1. K2Mg2Si2O7 [P-31m]: DFT-HSE06 unit-cell volume 147.9 Å³, number of formula units Z 1, volume per atom 11.38 Å³
2. SrMgPt2Si2 [P-3m1]: DFT-r2SCAN unit cell volume (6 atoms) 115.3 Å³
3. CaLi4P2 [R-3m]: DFT-HSE06 cell volume V (hexagonal axes) 344.9 Å³, number of formula units Z 3, volume per atom 16.42 Å³
4. Pb3HfO8 [C2/m]: DFT-HSE06 unit cell volume (24 atoms) 324.0 Å³
5. Pd2PtAgO6 [Cmmm]: DFT-r2SCAN unit cell volume 230.9 Å³, number of atoms in the cell 20, volume per atom 11.55 Å³
6. nickel monoxide [P42/mnm]: rigid-ion Morse (force field) conventional cell volume (Z = 4) 99.00 Å³
7. MgCuZn2O4 [P-42m]: DFT-PBE cell volume V 97.87 Å³, number of atoms in the cell 8, volume per atom 12.23 Å³
8. Ca4MnO5 [R-3m]: r2SCAN+U volume of the conventional unit cell (hexagonal axes) 789.6 Å³, number of atoms in the cell 60, volume per atom 13.16 Å³
9. ordered Sn0.5Ge0.5 [F-43m]: rSCAN unit cell volume (8 atoms) 231.0 Å³, volume per atom 28.88 Å³
10. MgCdB4 [Pmmm]: OFR2 volume of the unit cell 61.97 Å³, number of formula units Z 1
11. NaAgAl2(CO3)2(OH)4 [C2/m]: r2SCAN+rVV10 cell volume V (40 atoms) 388.4 Å³
12. cubic perovskite rubidium trifluoromanganate: PET-OMat-S (machine-learned potential) volume of the conventional unit cell (5 atoms) 80.17 Å³